DFT results

Sc4GaB3O12 in P-1, #2; PBEsol; elastic Debye temperature 416.4 K
anti-Th3P4-type La4Sb3, (411) face; r2SCAN+rVV10; surface energy 1.05 J/m²
Ca3Ni2Ga3 in Cmcm, #63, (041) face, NSP calculation; r2SCAN; work function 2.74 eV
RhPtCuGa in F-43m; r2SCAN; elastic constant (C11) 269 GPa; elastic constant (C12) 190 GPa; elastic constant (C44) 105 GPa
Ag2Ga2S3Se in R3m, on the lattice of In2Ga2S3Se; HSE06+D3(BJ); computed band gap 0.00 eV
Fe3Co5 in C2; r2SCAN; formation energy -0.13 eV per atom
PuGa4 in Imma; r2SCAN; electrons per atom (filled shells, Pu 6d) 2.8; band centre from the Fermi level (filled shells, Pu 6d) -3.09 eV; electrons per atom (filled shells, Pu 5f) 5.4; band centre from the Fermi level (filled shells, Pu 5f) -0.81 eV; electrons per atom (filled shells, Ga 4s) 1.0; band centre from the Fermi level (filled shells, Ga 4s) -5.94 eV
Cu2MgSnTe4 in I-42m, #121; r2SCAN+SOC; r2SCAN gap with the coupling 0.25 eV
MgCdTe2 in P3m1, Ni on Mg's site, in the growth that favours it most; r2SCAN+rVV10 with HSE06 band edges; formation energy with Fermi level in mid gap 0.96 eV
BaO2 (001) [I4/mmm]/Si (100) [Fd-3m] stack, fit 2; r2SCAN+rVV10; work of separation 2.48 J/m²; shortest distance across 1.56 Å; interface dipole -0.0572 eV
Cu2AsCl6 in C2/c, #15; r2SCAN+U+rVV10; magnetic moment 0.11 μB per atom
RbPb2Br5 in I4/mcm, #140; r2SCAN+rVV10; bulk over shear modulus 1.70; longitudinal sound speed 2.51 km/s; transverse sound speed 1.44 km/s; mean sound speed 1.60 km/s; Debye temperature 150 K; minimum lattice thermal conductivity 0.30 W/(m K)
La2Au3Sb in Fmmm; r2SCAN; absorption of a small sphere in water (400 to 700 nm) 16 μm²/μm³; absorption of a small sphere in water (700 to 1350 nm) 5.6 μm²/μm³
BaGeP2 in I-42d, #122; r2SCAN+rVV10; volume 25.6 Å³ per atom
Zr2Ag in I4/mmm, #139; r2SCAN; wavelength (dip in reflectance) 560 nm; reflectance (dip in reflectance) 56 %
BaLaMnO4 in Pnma, #62; r2SCAN+U; bulk over shear modulus 1.98; longitudinal sound speed 5.75 km/s; transverse sound speed 3.16 km/s; mean sound speed 3.52 km/s; Debye temperature 428 K; minimum lattice thermal conductivity 1.1 W/(m K)